DFT results

formula	symmetry	functional	result
BeCN2	#119	DFT (PBEsol)	rise of pressure for each kelvin at fixed volume and 300 K by PBEsol 1.24 MPa/K
TiTc2Al	#225	DFT (PBEsol)	rise of pressure for each kelvin at fixed volume and 300 K by PBEsol 5.76 MPa/K
La8Ni4Al4I3	#187	DFT (PBEsol)	rise of pressure for each kelvin at fixed volume and 300 K by PBEsol 1.35 MPa/K
AgZn	#62	DFT (PBEsol)	rise of pressure for each kelvin at fixed volume and 300 K by PBEsol 6.77 MPa/K
LiPrHoAl	#216	DFT (PBEsol)	rise of pressure for each kelvin at fixed volume and 300 K by PBEsol 1.60 MPa/K; absolute value of the change of pressure for each kelvin at fixed volume and 300 K by PBEsol 1.60 MPa/K
TmCd3	#63	DFT (PBEsol)	rise of pressure for each kelvin at fixed volume and 300 K by PBEsol 3.55 MPa/K
Li3Pd4In4	#6	DFT (PBEsol)	rise of pressure for each kelvin at fixed volume and 300 K by PBEsol 4.05 MPa/K
HfTi2N	#65	DFT (PBEsol)	rise of pressure for each kelvin at fixed volume and 300 K by PBEsol 2.72 MPa/K; absolute value of the mean linear thermal expansion at 300 K by PBEsol 5.9 10⁻⁶/K
Gd2Ir5Be2Sn	#127	DFT (PBEsol)	rise of pressure for each kelvin at fixed volume and 300 K by PBEsol 5.03 MPa/K
Fe2VAl	#225	DFT (PBEsol)	rise of pressure for each kelvin at fixed volume and 300 K by PBEsol 5.20 MPa/K
NaBaOs4P4	#65	DFT (PBEsol)	rise of pressure for each kelvin at fixed volume and 300 K by PBEsol 2.60 MPa/K; absolute value of the change of pressure for each kelvin at fixed volume and 300 K by PBEsol 2.60 MPa/K
CaPdTl	#189	DFT (PBEsol)	rise of pressure for each kelvin at fixed volume and 300 K by PBEsol 3.19 MPa/K
Be4B	#129	DFT (PBEsol)	rise of pressure for each kelvin at fixed volume and 300 K by PBEsol 3.92 MPa/K
TmSb	Fm-3m	DFT (PBEsol)	rise of pressure for each kelvin at fixed volume and 300 K by PBEsol 2.06 MPa/K
Na2TmTl5	#123	DFT (PBEsol)	rise of pressure for each kelvin at fixed volume and 300 K by PBEsol 2.72 MPa/K; adiabatic warming under pressure at 300 K by PBEsol 18.1 K/GPa
Ti2BC	#166	DFT (PBEsol)	rise of pressure for each kelvin at fixed volume and 300 K by PBEsol 2.94 MPa/K